Calculated properties

formula; space group; functional; result
ScTiRh; P4/nmm; HISS; conventional cell volume (Z = 2) 105.6 Å³
Mg2HgSe3; Cc; r2SCAN+rVV10; conventional cell volume (24 atoms) 645.4 Å³
cubic perovskite yttrium orthoaluminate; -; MACE-MPA-0 (machine-learned potential); conventional cell volume (5 atoms) 51.12 Å³
FeBi2; I4/mcm; PET-OMat-S (machine-learned potential); conventional cell volume (Z = 4) 284.7 Å³
Ge3N4 (germanium(IV) nitride); P31c; r2SCAN+rVV10; conventional cell volume (Z = 4) 345.2 Å³
Ba2Mg3In; R-3m; DFT (PBEsol); conventional cell volume (hexagonal axes, 18 atoms) 562.3 Å³
Pb2Zr3O8; C2/m; r2SCAN meta-GGA; conventional cell volume (26 atoms) 417.3 Å³
VCrPt14; P4/mmm; r2SCAN meta-GGA; "conventional cell volume 240.2 Å³; number of formula units Z 1"
SiTeS4; P2/m; HSE06+D3(BJ); conventional cell volume (Z = 1) 121.0 Å³
MgZnTe2; P-4m2; PET-MAD-S 1.6 (machine-learned potential); "conventional cell volume (4 atoms) 124.0 Å³; volume per atom 31.00 Å³"
In2PSb; Cm; DFT (PBEsol); "conventional cell volume 474.7 Å³; number of formula units Z 4"
HfTa3C4; C2/m; DFT (PBEsol); "conventional cell volume 179.6 Å³; number of formula units Z 2"
In2Ga2AsP3; Pm; GFN1-xTB (tight binding); conventional cell volume (8 atoms) 193.7 Å³
PbSnS2; P4/mmm; SCAN; conventional cell volume (4 atoms) 101.6 Å³
Cm2Ge2O7; P1; r2SCAN meta-GGA; conventional cell volume (22 atoms) 297.9 Å³
BiGe7O15F; P1; HSE06 hybrid DFT; "conventional cell volume (24 atoms) 412.1 Å³; volume per atom 17.17 Å³"
NbW3; R-3m; DFT (PBE); "conventional cell volume (hexagonal axes, Z = 9) 609.7 Å³; volume per atom 16.94 Å³"
MgLa2; Cmcm; DFT (PBEsol); conventional cell volume (12 atoms) 379.0 Å³
Cu2SnGeP4; I-4; DFT (PBEsol); "conventional cell volume 312.5 Å³; number of formula units Z 2"
TaNb2Mo; Immm; PET-MAD-S 1.6 (machine-learned potential); "conventional cell volume 140.7 Å³; number of formula units Z 2; volume per atom 17.59 Å³"
infinite-layer LaNiO2; -; OFR2; "conventional cell volume 51.09 Å³; number of formula units Z 1"
Rb2Ag6SnGe; R3m; DFT (PBEsol); "conventional cell volume (hexagonal axes) 775.8 Å³; number of formula units Z 3; volume per atom 25.86 Å³"
BaCa3La2N4; Pm; r2SCAN+D3(BJ); "conventional cell volume 232.3 Å³; number of formula units Z 1"
zinc-blende ZnSe; F-43m; DFT (PBEsol); conventional cell volume (8 atoms) 179.5 Å³
alpha-titanium; P6_3/mmc; GFN1-xTB (tight binding); conventional cell volume (2 atoms) 36.59 Å³
TaI2OF5; Cm; rev-vdW-DF2; "conventional cell volume 396.7 Å³; number of formula units Z 2; volume per atom 22.04 Å³"
Y2MgHfN; P4/mmm; r2SCAN meta-GGA; "conventional cell volume 106.4 Å³; number of formula units Z 1"
FeSb2 (iron diantimonide); Pnnm; MACE-MPA-0 (machine-learned potential); "conventional cell volume (Z = 2) 121.1 Å³; volume per atom 20.18 Å³"
GaScAl2N4; Cm; r2SCAN+rVV10; conventional cell volume (16 atoms) 149.2 Å³
LaY3Sc4O12; Pm; SevenNet-0 (machine-learned potential); "conventional cell volume 256.7 Å³; number of atoms in the cell 20"
Mg3Hg; P6_3/mmc; r2SCAN+rVV10; "conventional cell volume 171.4 Å³; number of atoms in the cell 8"
Zr6AlGa2C3; C2/m; HSE03; conventional cell volume (Z = 2) 406.8 Å³